Calculated properties

PET-OMat-S (machine-learned potential) gives Ta3Mo3Al2C4 in P3m1, no. 156 a conventional cell volume (12 atoms) of 155.2 Å³.
LDA+U predicts that Pb2Zn2SSe3 in R3m, no. 160 has a volume of the conventional unit cell (hexagonal axes) of 626.0 Å³ and a number of formula units Z of 3.
PBEsol predicts that Cu2SnS3 in Cmc2_1, no. 36 has a volume of the conventional unit cell of 469.5 Å³, a number of atoms in the cell of 24 and a volume per atom of 19.56 Å³.
PET-MAD-S 1.6 (machine-learned potential) predicts that Zr3Cu2Zn in Fd-3m, no. 227 has a volume of the unit cell of 1667 Å³ and a number of atoms in the cell of 96.
MACE-MPA-0 (machine-learned potential) gives Ag2CdGeS3Te in Cm a cell volume V of 414.5 Å³ and a number of atoms in the cell of 16.
PBE predicts that HfMo2 in Fd-3m, no. 227 has a cell volume V (Z = 8) of 433.4 Å³.
r2SCAN predicts that Sr3GeS in Pnma, no. 62 has a cell volume V (20 atoms) of 669.2 Å³ and a volume per atom of 33.46 Å³.
MACE-MPA-0 (machine-learned potential) predicts that InTaO4 in C2/m, no. 12 has a conventional cell volume of 354.3 Å³, a number of atoms in the cell of 24 and a volume per atom of 14.76 Å³.
r2SCAN predicts that Co2GaSnGe in P3m1 has a volume of the conventional unit cell (Z = 1) of 73.55 Å³.
MACE-MPA-0 (machine-learned potential) gives CrWN2 in P-3m1, no. 164 a volume of the conventional unit cell (Z = 4) of 147.9 Å³.
LDA predicts that TiV3S8 in Immm, no. 71 has a cell volume V of 404.3 Å³ and a number of atoms in the cell of 24.
MACE-MPA-0 (machine-learned potential) predicts that LiGaPb2O6 in P-31m, no. 162 has a cell volume of 123.6 Å³, a number of atoms in the cell of 10 and a volume per atom of 12.36 Å³.
r2SCAN gives La2NiOs3 in R-3m, no. 166 a cell volume V (hexagonal axes) of 334.4 Å³ and a number of atoms in the cell of 18.
PBE gives BaSc2HfO6 in P4/mmm a unit-cell volume (10 atoms) of 131.1 Å³.
PBE predicts that MnCr2O6 in P4_2/mnm, no. 136 has a unit-cell volume (Z = 2) of 171.0 Å³.
MACE-MPA-0+D3(BJ) (machine-learned potential) predicts that Al2TeO6 in P4_2/mnm, no. 136 has a volume of the conventional unit cell of 175.8 Å³, a number of formula units Z of 2 and a volume per atom of 9.765 Å³.
PBEsol predicts that ZrNb3O8 in P2/m, no. 10 has a unit-cell volume of 143.7 Å³ and a number of formula units Z of 1.
r2SCAN predicts that NbRu5 in Cmmm, no. 65 has a cell volume V of 171.2 Å³ and a number of formula units Z of 2.
HSE06 gives La5PbSiO12 in C2, no. 5 a unit cell volume of 581.2 Å³ and a number of formula units Z of 2.
optB88-vdW predicts that Bi2Sc2S3Te3 in Cm, no. 8 has a conventional cell volume of 573.5 Å³ and a number of formula units Z of 2.
rSCAN gives rock salt HfC in Fm-3m, no. 225 a unit-cell volume of 99.09 Å³ and a number of atoms in the cell of 8.
SG4 predicts that BeZnS2 in Pmc2_1, no. 26 has a volume of the unit cell (8 atoms) of 131.8 Å³.
MACE-MPA-0 (machine-learned potential) predicts that Y5TaNbO12 in C2 has a conventional cell volume of 521.9 Å³ and a number of formula units Z of 2.
r2SCAN gives MoAgGa2 in P4/mmm, no. 123 a unit cell volume of 61.46 Å³, a number of atoms in the cell of 4 and a volume per atom of 15.37 Å³.
r2SCAN+rVV10 gives MoS3 in Cm, no. 8 a unit cell volume of 1460 Å³ and a number of formula units Z of 16.
r2SCAN gives B3O2F5 in P2_1/c, no. 14 a conventional cell volume of 473.2 Å³ and a number of formula units Z of 4.
PBEsol gives Ge3N4 in I-43d, no. 220 a unit cell volume of 316.3 Å³ and a number of atoms in the cell of 28.
r2SCAN predicts that GaSn2Br4Cl in I4/mcm, no. 140 has a unit cell volume of 948.5 Å³, a number of atoms in the cell of 32 and a volume per atom of 29.64 Å³.
r2SCAN gives MgNb2Si in Fmm2, no. 42 a unit-cell volume (96 atoms) of 1716 Å³.
PBE predicts that β-Sn3N4 in P63/m has a unit cell volume of 240.2 Å³ and a number of formula units Z of 2.
r2SCAN+rVV10 gives P4S10 in P-1, no. 2 a conventional cell volume of 700.8 Å³, a number of atoms in the cell of 28 and a volume per atom of 25.03 Å³.
r2SCAN predicts that Co4Al3Si in R3, no. 146 has a unit cell volume (hexagonal axes) of 274.2 Å³, a number of formula units Z of 3 and a volume per atom of 11.43 Å³.